DFT results

r²SCAN+rVV10 run on orthorhombic KB5O6(OH)4·2H2O [Aea2, No. 41] finished: electric field gradient Vzz at K = 1.89 ×10²¹ V/m², ηQ(K) = 0.73, K quadrupolar coupling constant CQ (absolute value) = 2.76 MHz, highest K NQR frequency = 1.50 MHz
r²SCAN+rVV10 run on orthorhombic Ba-Bi compound BaBi5 [Immm, No. 71] finished: elastic modulus c44 = 5.9 GPa, elastic modulus c55 = 26.0 GPa, elastic modulus c66 = 3.3 GPa
r2SCAN run on orthorhombic PtGeS [Pca2_1, No. 29], for T = 600 K finished: frequency below which phonons contribute 50% of κL = 70 cm-1, frequency below which phonons contribute 90% of κL = 110 cm-1
r²SCAN+rVV10 run on amorphous In80Sn20 oxide (remark: a learned potential made the glass) finished: 300 K min. thermal conductivity (Cahill-Pohl) = 0.87 W/m·K, Cahill–Pohl κ_min in the high-temperature limit = 0.96 W/m·K, longitudinal sound speed cL = 4.89 km s⁻¹, transverse elastic wave velocity = 2.41 km s⁻¹
r2SCAN run on monoclinic SnGe3O8 [C2/m, No. 12], -2% [100] uniaxial strain finished: longest Ge bond length in the first coordination shell = 1.943 Å, average lateral strain = 0.639 %
r2SCAN run on ScVO4 [P21] finished: modulus of elasticity in shear = 69 GPa, Young's modulus = 179 GPa
optPBE-vdW run on rhombohedral Sb2S2Se [R-3m, No. 166], at p = 4.5 GPa finished: lowest optical phonon frequency at Γ (imaginary shown as negative) = 62.23 cm-1
PBEsol run on orthorhombic Ag2GeSSe2 [Cmc2_1, No. 36] (remark: without LO-TO splitting) finished: highest Γ-point phonon frequency = 324 cm-1
r²SCAN+rVV10 run on P213 PtAl(111) on P63/mmc Ru(0001), fit 2 finished: work of interfacial separation = 3.99 J/m2, shortest nearest-neighbour distance across the interface = 2.47 Å, Φ(PtAl) − Φ(Ru) = -0.384 eV
r2SCAN run on melilite-type Ho2Be2SiO7, for T = 600 K finished: phonon frequency below which 50% of the heat is carried for a grain size of 100 nm = 73 cm-1, phonon frequency below which 90% of the heat is carried for a grain size of 100 nm = 446 cm-1
r2SCAN run on Ra2AlCmO5 [P21/m] finished: mean Bader charge on radium atoms = 1.59 e, mean Bader charge on aluminum atoms = 2.53 e, Bader partial charge averaged over Cm sites = 2.05 e, mean Bader charge on oxygen atoms = -1.55 e
r2SCAN run on K2SbF5 [P21/c] finished: electric field gradient Vzz at Sb = -29.9 ×10²¹ V/m², ηQ(Sb) = 0.11, Sb quadrupolar coupling constant CQ (absolute value) = 393 MHz, highest Sb NQR frequency = 117 MHz